First-principles data

Na2SrNp2O7 (I4/mmm, tetragonal) was studied in r2SCAN meta-GGA, where its nearest-neighbour Np–O distance equals 2.00 Å, its nearest-neighbour Na–O distance equals 2.31 Å and its nearest-neighbour Sr–O distance equals 2.84 Å. Within r2SCAN+rVV10, Fr3TcO3 (P21/m) is found to have a nearest-neighbour Tc–O distance of 1.82 Å and a nearest-neighbour Fr–O distance of 3.03 Å. Within r2SCAN meta-GGA, BaCrO4 (P21/c, monoclinic) is found to have a nearest-neighbour Cr–O distance of 1.63 Å and a nearest-neighbour Ba–O distance of 2.73 Å. Within r2SCAN meta-GGA, Y3Ir2PtSn3 (P-62m, hexagonal) is found to have a nearest-neighbour Ir–Sn distance of 2.79 Å, a nearest-neighbour Pt–Sn distance of 2.79 Å and a nearest-neighbour Y–Ir distance of 3.01 Å. ordered Li2Sn0.5Ge0.5O3 (C2, monoclinic) was studied in r2SCAN meta-GGA, where its nearest-neighbour Ge–O distance equals 1.91 Å, its nearest-neighbour Li–O distance equals 2.03 Å and its nearest-neighbour Sn–O distance equals 2.06 Å. Within r2SCAN meta-GGA, PbTiO3 (P21/c, monoclinic) is found to have a nearest-neighbour Ti–O distance of 1.85 Å and a nearest-neighbour Pb–O distance of 2.37 Å. BaNb2O6 (C2221, orthorhombic) was studied in r2SCAN meta-GGA, where its nearest-neighbour Nb–O distance equals 1.84 Å and its nearest-neighbour Ba–O distance equals 2.75 Å. Li2NpTiS4 (P2/m, monoclinic) was studied in r2SCAN meta-GGA, where its nearest-neighbour Ti–S distance equals 2.57 Å, its nearest-neighbour Li–S distance equals 2.60 Å and its nearest-neighbour Np–S distance equals 2.69 Å. AuSn4Sb2 (C2/m) was studied in r2SCAN+rVV10, where its nearest-neighbour Au–Sn distance equals 2.66 Å and its nearest-neighbour Sn–Sb distance equals 2.86 Å. Within r2SCAN meta-GGA, Hf2Co2Ni5 (C2/m) is found to have a dNN(Co–Co) of 2.30 Å, a nearest-neighbour Co–Ni distance of 2.34 Å, a dNN(Ni–Ni) of 2.38 Å and a nearest-neighbour Hf–Ni distance of 2.69 Å. hexagonal La(OH)3 was studied in r2SCAN meta-GGA, where its nearest-neighbour O–H distance equals 0.96 Å and its nearest-neighbour La–O distance equals 2.55 Å. Within r2SCAN+rVV10, K2PdPo2 (Immm, orthorhombic) is found to have a nearest-neighbour Pd–Po distance of 2.75 Å and a nearest-neighbour K–Po distance of 3.56 Å.